Compound & Space group & Method & Remark & Total magnetic moment [μB/formula unit] \\
\hline
PdTiF8 & C2, #5 & DFT-r2SCAN & - & 0.00 \\
Ag15Hg2Al15O32 & R-3m & DFT-r2SCAN & - & 0.00 \\
barium gallate & P6_3, #173 & DFT-r2SCAN & - & 0.00 \\
KHgInO3 & P-1, #2 & DFT-r2SCAN & - & 0.00 \\
Ge4Se3I2 & P-3m1 & r2SCAN+D4 & - & 0.00 \\
VMoC2 & P6_3/mmc, #194 & DFT-r2SCAN & - & 1.01 \\
VPt & P4/mmm, #123 & DFT-PBE & - & 0.00 \\
Ni3InPbS2 & R-3m, #166 & DFT-r2SCAN & - & 0.00 \\
Mn2Al3Ga3 & Cmm2 & HISS & another spin order may be lower & 6.58 \\
LiMn3Ni2O8 & Imm2, #44 & PBE+U & another spin order may be lower & 14.0 \\
potassium hexafluorosilicate & P-3m1, #164 & DFT-r2SCAN & - & 0.00 \\
BaGaH5 & P6_3/m, #176 & DFT-r2SCAN & - & 0.00 \\
La2CrIr3As4 & P-4m2, #115 & DFT-r2SCAN & - & 0.00 \\
LaCo3P2 & Pmmn, #59 & DFT-r2SCAN & - & 1.40 \\
Ta4BC3 & Pm-3m, #221 & DFT-r2SCAN & - & 0.00 \\
Dy2ZnS4 & Pnma & r2SCAN+rVV10 & 4f moments left out & 0.00 \\
BaSc2P2 & I4/mmm, #139 & r2SCAN+rVV10 & - & 0.00 \\
TaOsAgO6 & P312, #149 & DFT-PBEsol & another spin order may be lower & 1.80 \\
Ba7Bi4O & C2/m, #12 & r2SCAN+rVV10 & - & 0.00 \\
YRuSi & Pnma & DFT-r2SCAN & - & 0.00 \\
Cs2PaI5F & I4mm & r2SCAN+rVV10 & - & 0.00 \\
FeCrN2 & I-42d & DFT-r2SCAN & - & 2.0 \\
CaLaGe2 & Amm2, #38 & DFT-r2SCAN & - & 0.00 \\
Rb2PtBr4 & P4/mmm & r2SCAN+rVV10 & - & 0.00 \\